orthorhombic zinc silicon nitride in Pna21, no. 33 | derived from HSE06 and from an estimate of the branch point (r2SCAN) | shifted height of the branch point above the conduction-band bottom -1.940 eV